{"compound": "MoPt4Cu", "space_group": "C2/m", "method": "r2SCAN meta-GGA", "Drude plasma frequency [eV]": 5.16, "root mean square (RMS) electron velocity on the Fermi surface [×10⁵ m/s]": 4.83, "ρ0 × λ [×10⁻¹⁶ Ω m²]": 9.66, "ħω_p,min [eV]": 3.74, "max. plasma freq. [eV]": 6.97, "ρ × λ (best axis) [×10⁻¹⁶ Ω m²]": 5.76}
{"compound": "TaCrZn", "space_group": "R-3m", "method": "r2SCAN meta-GGA", "Drude plasma frequency [eV]": 2.05, "root mean square (RMS) electron velocity on the Fermi surface [×10⁵ m/s]": 1.95, "ρ0 × λ [×10⁻¹⁶ Ω m²]": 25.4, "ħω_p,min [eV]": 1.79, "max. plasma freq. [eV]": 2.16, "ρ × λ (best axis) [×10⁻¹⁶ Ω m²]": 22.2}
{"compound": "Mg2Pt3In", "space_group": "P-3m1", "method": "r2SCAN meta-GGA", "Drude plasma frequency [eV]": 6.91, "root mean square (RMS) electron velocity on the Fermi surface [×10⁵ m/s]": 8.92, "ρ0 × λ [×10⁻¹⁶ Ω m²]": 9.57, "ħω_p,min [eV]": 6.84, "max. plasma freq. [eV]": 6.95, "ρ × λ (best axis) [×10⁻¹⁶ Ω m²]": 9.47}
{"compound": "Ca2RhAu3Ga4", "space_group": "P-4m2", "method": "r2SCAN meta-GGA", "Drude plasma frequency [eV]": 4.57, "root mean square (RMS) electron velocity on the Fermi surface [×10⁵ m/s]": 6.73, "ρ0 × λ [×10⁻¹⁶ Ω m²]": 16.7, "ħω_p,min [eV]": 2.96, "max. plasma freq. [eV]": 5.19, "ρ × λ (best axis) [×10⁻¹⁶ Ω m²]": 13.0}